## rhombohedral Sr2CuO2Cl in R-3m, rhombohedral
optB88-vdW results
electron effective mass m*: 0.63 m_e

## monoclinic K2Rh2SnO6 in C2/m, monoclinic
DFT-r2SCAN results
energy separation ΔE to the next valence band: 0.04 eV

## tetragonal Pd2InHf in P4/mmm, tetragonal, at the lattice parameters of Pd2InAl
HISS results
lowest zone-centre optic mode frequency (negative when imaginary): 123.2 cm-1

## triclinic La8LuSc5Al2O24 in P-1, triclinic
r2SCAN, of the electrons alone, at long wavelengths results
birefringence: 0.043
index of refraction: 2.133

## tetragonal HfMnIn5 in P4/mmm, tetragonal
DFT-r2SCAN results
NN Mn–In separation: 2.76 Å
smallest indium–indium separation d_min: 3.03 Å
NN Hf–In separation: 3.14 Å

## AuSbS2 in R-3m
r2SCAN+rVV10 results
abs(CQ) for S: 7.07 MHz
highest S NQR frequency: 3.53 MHz

## monoclinic Cs3GeTe3 in C2/c, monoclinic
r2SCAN+rVV10 shifted to the HSE06 gap results
theoretical optical absorption onset relative to Eg: 0.03 eV
direct absorption onset at α = 10 μm⁻¹: 2.20 eV
optical absorption coefficient for vertical transitions at a wavelength of 589 nm: 7.3 per μm
limiting efficiency of a 0.5-micrometre-thick solar cell based on the direct absorption spectrum: 23.6 %

## amorphous B0.62Si0.22Zn0.16O1.53
DFT-r2SCAN results
remark: a learned potential made the glass
εs: 4.564

## quadruple perovskite Cs4Bi2MnCl12
r2SCAN+U+rVV10 results
Bader partial charge averaged over Cs sites: 0.88 e
Bader partial charge averaged over Bi sites: 1.71 e
Bader partial charge averaged over Mn sites: 1.47 e
Bader partial charge averaged over Cl sites: -0.70 e

## orthorhombic SrAu2GeS2Se2 in P2_12_12, orthorhombic, P21212 chemical order, 54% hetero-pairs
DFT-PBEsol results
orientationally averaged effective hole mass (harmonic average): 0.469 m_e

## tetragonal BaTiO3(110) grown on cubic PbS(100), fit 2
r2SCAN+rVV10 results
interfacial work of separation: 0.648 J/m^2
shortest film–substrate distance: 2.34 Å
interface dipole: -0.602 eV

## monoclinic V3(PO4)2 in P2_1/c, monoclinic
r2SCAN+U results
Bader partial charge averaged over V sites: 1.57 e
Bader partial charge averaged over P sites: 3.88 e
Bader partial charge averaged over O sites: -1.56 e

## Ba3SiO5 in P-43m
DFT-r2SCAN results
electron–LO-phonon coupling constant αe: 2.66
electron polaron binding energy: 133 meV
m*_pol (electron): 0.75 m_e
Fröhlich polaron coupling constant for holes: 5.93
average longitudinal optical (LO) phonon energy: 48 meV

## rhombohedral CaLaON in R3m, rhombohedral
DFT-r2SCAN results
theoretical min. direct gap: 2.17 eV

## AlGa2NAs2 in Imm2
DFT-HSE06 results
electron effective mass m*: 0.07 m_e

## hexagonal CoRu3 in P6_3/mmc, hexagonal
DFT-r2SCAN results
magnetic moment: 0.00 μ_B/atom